Computed values

With GAM, we obtain for CdHg₃S₃Se (#160) a unit cell volume (hexagonal axes) of 694.7 Å³ and a number of atoms in the cell of 24. With DFT (r2SCAN), we obtain for the titanium niobium gold carbide Ti₃NbAu₂C₂ (#156) a conventional cell volume (8 atoms) of 113.0 Å³. Calculations on the thallium indium gallium selenide Tl₂InGaSe₄ (#121) with MACE-MPA-0 (machine-learned potential) yield a unit-cell volume of 466.5 Å³ and a number of atoms in the cell of 16. With HISS, we obtain for Nb₂W₃Mo₄ intermetallic (#164) a volume of the conventional unit cell (Z = 1) of 143.2 Å³.